According to r²SCAN and PBEsol+U, wurtz-kesterite Li2CoSnS4 (remark: signs depend on the cell's orientation) has a piezoelectric charge coefficient d11 of -4.3 pC/N, a piezoelectric charge coefficient d12 of 2.1 pC/N, a piezoelectric charge coefficient d13 of 2.8 pC/N, a piezoelectric charge coefficient d15 of 2.7 pC/N, a piezoelectric charge coefficient d24 of -3.0 pC/N and a piezoelectric charge coefficient d26 of 6.7 pC/N.
At the r²SCAN level, NaSiBO4 (P6_3) (remark: signs depend on the cell's orientation) shows a piezoelectric charge coefficient d14 of 1.2 pC/N, a piezoelectric charge coefficient d15 of 1.2 pC/N, a piezoelectric charge coefficient d31 of 0.6 pC/N and a piezoelectric charge coefficient d33 of -3.0 pC/N.
According to r²SCAN, La3Y13O24 (C2) (remark: signs depend on the cell's orientation) has a piezoelectric charge coefficient d14 of -0.1 pC/N, a piezoelectric charge coefficient d16 of -1.8 pC/N, a piezoelectric charge coefficient d21 of -0.5 pC/N, a piezoelectric charge coefficient d22 of -0.4 pC/N, a piezoelectric charge coefficient d23 of 0.5 pC/N and a piezoelectric charge coefficient d25 of 0.2 pC/N.
According to r²SCAN+U and HSE06, MgMn3CrO8 (Cm) (remark: signs depend on the cell's orientation) has a piezoelectric charge coefficient d31 of -1.2 pC/N, a piezoelectric charge coefficient d32 of -0.8 pC/N, a piezoelectric charge coefficient d33 of 0.7 pC/N and a piezoelectric charge coefficient d35 of -0.2 pC/N.
At the r²SCAN level, NaCaSiO3(OH) (P21) (remark: signs depend on the cell's orientation) shows a piezoelectric charge coefficient d14 of 0.9 pC/N, a piezoelectric charge coefficient d16 of -0.1 pC/N, a piezoelectric charge coefficient d21 of 0.8 pC/N, a piezoelectric charge coefficient d22 of -0.3 pC/N, a piezoelectric charge coefficient d23 of 0.3 pC/N and a piezoelectric charge coefficient d25 of 1.1 pC/N.
At the r²SCAN level, RhAsSe (P213) (remark: signs depend on the cell's orientation) shows a piezoelectric charge coefficient d14 of 2.1 pC/N.